orthorhombic NaCaVO₄ (sodium calcium vanadium oxide) (space group #63) / HSE06 / computed smallest valence-to-conduction band separation at the same k-point 5.34 eV
SrAuNpTe3 (space group Cmcm) / HSE06 / computed smallest valence-to-conduction band separation at the same k-point 1.02 eV
CrV2S4 (space group C2/m) / GW (G0W0@HSE06) / computed smallest valence-to-conduction band separation at the same k-point 1.19 eV / computed fundamental gap including spin–orbit effects 0.99 eV / QP weight at the VBM 0.72 / quasiparticle renormalization factor Z at the CBM 0.72
layered LiNbO₂ / HSE06 / computed smallest valence-to-conduction band separation at the same k-point 2.40 eV
As2O5 (space group P212121) / HSE06 / computed smallest valence-to-conduction band separation at the same k-point 3.76 eV
orthorhombic Ca₂GeO₄ (space group #70) / HSE06 / computed smallest valence-to-conduction band separation at the same k-point 5.47 eV / computed fundamental gap including spin–orbit effects 5.40 eV
monoclinic CuP₂ (copper phosphide) (space group #14) / r²SCAN0 / computed smallest valence-to-conduction band separation at the same k-point 2.36 eV
tetragonal Bi₂CmO₄Br (space group #123) / HSE06 / computed smallest valence-to-conduction band separation at the same k-point 1.77 eV
Sr2ZnN2 (space group I4/mmm) / HSE06 / computed smallest valence-to-conduction band separation at the same k-point 1.67 eV / computed fundamental gap including spin–orbit effects 1.64 eV
orthorhombic Pd₂Se₃ (palladium selenide) (space group #59) / HSE06 / computed smallest valence-to-conduction band separation at the same k-point 1.02 eV
tetragonal LiZnPSe₄ (space group #82) / HSE06 / computed smallest valence-to-conduction band separation at the same k-point 3.06 eV / computed fundamental gap including spin–orbit effects 2.59 eV
rhombohedral K₃MgIn₃Br₈ (potassium magnesium indium bromide) (space group #166) / HSE06 / computed smallest valence-to-conduction band separation at the same k-point 3.62 eV / computed fundamental gap including spin–orbit effects 3.58 eV
tetragonal Ba₂Tb₂Cu₂Ti₂O₁₁ (space group #123) / HSE06 (remark: 4f levels left out) / computed smallest valence-to-conduction band separation at the same k-point 3.37 eV
orthorhombic Fe₃Te₂Se (space group #35) / HSE06 / computed smallest valence-to-conduction band separation at the same k-point 1.09 eV / computed fundamental gap including spin–orbit effects 1.09 eV
tetragonal Cs₂Ca₂BiSb (cesium calcium bismuth antimonide) (space group #99) / HSE06 / computed smallest valence-to-conduction band separation at the same k-point 2.08 eV / computed fundamental gap including spin–orbit effects 1.58 eV / computed lowest direct bandgap including spin-orbit interaction 1.63 eV
Er(HSO₄)₃-II / r2SCAN (remark: 4f levels left out) / computed smallest valence-to-conduction band separation at the same k-point 6.88 eV
Bi2MnSe4 (space group Fd-3m) / r²SCAN+rVV10 / computed smallest valence-to-conduction band separation at the same k-point 1.85 eV / computed fundamental gap including spin–orbit effects 1.11 eV
LiBaLaSe3 (space group Cmcm) / HSE06 / computed smallest valence-to-conduction band separation at the same k-point 2.63 eV / computed fundamental gap including spin–orbit effects 2.33 eV / computed lowest direct bandgap including spin-orbit interaction 2.58 eV
Rb2HfSeS2 (space group Cmcm) / HSE06 / computed smallest valence-to-conduction band separation at the same k-point 2.61 eV / computed fundamental gap including spin–orbit effects 2.60 eV / computed lowest direct bandgap including spin-orbit interaction 2.60 eV
triclinic C₁₆H₄F₁₀N₄ (space group #2) / HSE06 / computed smallest valence-to-conduction band separation at the same k-point 3.40 eV / computed fundamental gap including spin–orbit effects 3.30 eV
α-Ga₂O₃ (space group #167) / GW (G0W0@r²SCAN) / computed smallest valence-to-conduction band separation at the same k-point 5.49 eV / QP weight at the VBM 0.79 / quasiparticle renormalization factor Z at the CBM 0.85 / computed fundamental gap including spin–orbit effects 5.22 eV / computed lowest direct bandgap including spin-orbit interaction 5.49 eV; vs lab value: smallest direct gap = 5.3 eV (α (corundum)), band gap = 5.1 eV (α, corundum)
tetragonal MgCd₂ZnS₄ (magnesium cadmium zinc sulfide) (space group #82) / HSE06 / computed smallest valence-to-conduction band separation at the same k-point 2.94 eV / computed fundamental gap including spin–orbit effects 2.93 eV
orthorhombic P₄ON₆ (space group #58) / HSE06 / computed smallest valence-to-conduction band separation at the same k-point 6.34 eV / computed fundamental gap including spin–orbit effects 6.01 eV
Sr3MoN4 (space group C2/c) / HSE06 / computed smallest valence-to-conduction band separation at the same k-point 3.01 eV / computed fundamental gap including spin–orbit effects 3.01 eV